AM05 gives VHg in R3̄m, #166 (remark: not the ground state) a formation enthalpy of 0.46 eV atom⁻¹.

HSE06 predicts that Al incorporated on the Zn sublattice in La₂Zn₂In₃ in P2₁/m, #11 (1 in 8) (remark: doubtful: the average over energy may be far from the value at the Fermi level itself, and can even change the other way) has an electronic DOS in a window of about ±0.4 eV centered on the Fermi energy of 0.305 states/eV per atom.

r²SCAN gives CaAu₅Ga₂ in Immm, #71 an EFG tensor eigenvalue Vzz for Ca of 1.76 ×10²¹ V/m², an EFG asymmetry parameter η at the Ca site of 0.54, an absolute value of the nuclear quadrupole coupling constant of calcium of 1.74 MHz, a highest ν_NQR(Ca) of 0.361 MHz, an EFG tensor eigenvalue Vzz for Ga of 8.63 ×10²¹ V/m² and an EFG asymmetry parameter η at the Ga site of 0.30.

r2SCAN+rVV10 gives CuSnO₃ (copper stannate) in R3̄c, #167 a largest atomic magnetic moment of 0.65 μB, a magnetic polarization J of 0.00 T and a magnetic energy difference ΔE = E_other − EFM (lowest-energy other order) of -2 meV per magnetic atom.

HSE06 predicts that CuMgVO₄(OH) in P2₁2₁2₁, #19 has a calculated band gap of 3.63 eV.

PBEsol gives K₃SbTe₄ in I4̄3m, #217 a lowest zone-center optical phonon frequency (negative if imaginary) of 28.56 cm^-1.

r2SCAN+rVV10 predicts that K₂Cu₂HgBr₆ in C2/m, #12 has a Bader partial charge averaged over K sites of 0.87 e, a Bader partial charge averaged over Cu sites of 0.50 e, a Bader partial charge averaged over Hg sites of 0.72 e and a Bader partial charge averaged over Br sites of -0.58 e.

r²SCAN predicts that Mg₃Pt₂Ag in Cmmm, #65 has a Bader partial charge averaged over Mg sites of 1.61 e, a Bader partial charge averaged over Pt sites of -1.97 e and a Bader partial charge averaged over Ag sites of -0.89 e.

r²SCAN gives Ni₂Pd₆Au₃ZnAl₆ in Cm, #8 a formation enthalpy of -0.65 eV atom⁻¹.

r²SCAN gives AlSiO₃(OH) in P2₁/c, #14 a Fröhlich polaron constant α of conduction electrons of 1.66, an electron polaron binding energy Ep of 186 meV, an electron polaron effective mass of 0.58 m_e, a Fröhlich electron-phonon coupling parameter for holes of 4.33, a hole polaron stabilization energy of 510 meV and a mean longitudinal optical phonon energy of 110 meV.

r2SCAN+rVV10 with HSE06 band edges predicts that Cmcm TiSi2(001) on I-42d CdSiAs2(110) (remark: this method failed a lab check: a barrier's change between two metals on one substrate) has an electron Schottky barrier of 0.53 eV and a hole Schottky barrier of 0.92 eV.

r²SCAN predicts that Y₂Ir₄Ga₃Sn in P4̄m2, #115 has a calculated band gap of 0.00 eV.

HSE06 + spin-orbit coupling predicts that holes in AgTeO3 in P21/m has a S at carrier concentration 1e+18 cm⁻³ and T = 300 K of 644 μV K⁻¹, a S at carrier concentration 1e+19 cm⁻³ and T = 300 K of 446 μV K⁻¹, a S at carrier concentration 1e+20 cm⁻³ and T = 300 K of 253 μV K⁻¹ and a S at carrier concentration 1e+21 cm⁻³ and T = 300 K of 94 μV K⁻¹.

r²SCAN predicts that EuPtSi in P2₁3, #198 has a Bader partial charge averaged over Eu sites of 1.38 e, a Bader partial charge averaged over Pt sites of -2.23 e and a Bader partial charge averaged over Si sites of 0.84 e.

r2SCAN+rVV10 gives AlSb(110) [F4̄3m] on top of SnO₂(110) [P4₂/mnm] a work per unit area to separate the interface into two free surfaces of 1.27 J/m^2, a minimum distance across the interface d_min of 1.78 Å and an interface dipole of -1.47 eV.

PBEsol+DMFT predicts that L12 MnPt3 in Pm-3m (-0.8% biaxial strain in the (110) plane) has a largest paramagnetic-state d-shell local moment at long times of 3.938 μB and a largest unscreened (instantaneous) d-shell local moment of 4.047 μB.

r2SCAN+rVV10 predicts that PbCuF₆ in P1̄, #2 has a magnetic moment of 0.12 Bohr magnetons per atom.

r2SCAN+rVV10 predicts that Im-3m W(110) on Fd-3m Ge(110) (remark: this method failed a lab check: work of separation) has a work per unit area to separate the interface into two free surfaces of 3.67 J/m^2.

r²SCAN predicts that Li5PSe in P4/mmm has an effective mass of electrons of 0.47 m_e.

RPBE predicts that a (210)-oriented ZrCuGe surface in Pnma, #62 has a RPBE adsorption energy of H of -0.427 eV, a RPBE-calculated adsorption energy E_ads for CO of -0.99 eV and a RPBE adsorption energy of H relative to that of CO of 0.56 eV.

r²SCAN gives C incorporated on the O sublattice paired with the F interstitial in quartz (silica) in P3₂21, #154 (remark: C_O–F_i can rearrange into a lower defect) a donor level (+1/0) above Ev of 1.50 eV and an acceptor level (0/-1) above Ev of 4.74 eV.

BLYP predicts that cubic indium oxide has a static k value of 12.8.

HSE06 predicts that a (021)-oriented LaYTe₃ surface in Cmcm, #63 (top layer half a layer of Y, then Te, from the bulk band edges) has a surface electron affinity χ of 4.78 eV.

r²SCAN predicts that Ru₄CoIr₇ in C2, #5 (-3.6% uniaxial strain along [010]) has a maximum first-shell Ru–neighbour separation r_max of 2.715 Å and a ⟨ε⊥⟩ of 0.815 %.

PBEsol gives CdHg6S7 in R3m a c44 of 13.80 GPa, a Poisson's ratio (Voigt–Reuss–Hill average) of 0.379, a polycrystalline longitudinal elastic wave velocity vl of 3.364 km s⁻¹, a vt (polycrystal) of 1.487 km s⁻¹ and a Debye temperature from elastic wave velocities of 170.3 K.

rVV10 predicts that sudovikovite (platinum diselenide) (+1.5% uniaxial strain along [11-20]) (remark: without LO-TO splitting) has a maximum zone-center phonon frequency (no LO-TO splitting) of 205 cm^-1.

PBE0-1/3 gives BaSrNb₄O₁₂ (SBN50) in P2/m, #10 a G_VRH of 61.71 GPa, a Hill-averaged Young's modulus of 159.9 GPa, a highest Gamma-point phonon wavenumber of the calculated cell of 886.7 cm^-1, a Poisson's ratio (Voigt–Reuss–Hill average) of 0.296, a polycrystalline longitudinal elastic wave velocity vl of 6.263 km s⁻¹ and a vt (polycrystal) of 3.374 km s⁻¹.

r2SCAN+rVV10 gives BiGa₂Te₄ in I4/m, #87 an effective mass of electrons of 0.69 m_e.

r2SCAN+rVV10 gives PdGeSe₄ in P2/m, #10 a monolayer electron affinity of 5.25 eV, an out-of-plane distance between a layer's outermost nuclei of 2.90 Å, a layer-to-layer distance in the crystal of 5.96 Å and a shortest distance between atoms in adjacent layers of 3.70 Å.

r²SCAN predicts that a self-localized electron in CaZrGeO₅ in P1̄, #2 has a self-trapping energy of 0.39 eV, a level depth from the CBM (E_CBM − E) of 2.48 eV and a structural distortion energy ΔE_dist of 2.09 eV.

HSE06 gives BaRhIn₃Sn in Pmma, #51 a calculated band gap of 0.00 eV.

r2SCAN+rVV10 predicts that Tl2YbP2S7 in C2/m has a formation enthalpy of -0.80 eV atom⁻¹.